DFT results

r2SCAN meta-GGA run on orthorhombic BiSbIn2O6 (Pmn21), +2% uniaxial strain parallel to [001] (remark: without LO-TO splitting) finished: top zone-centre optical mode = 573 cm-1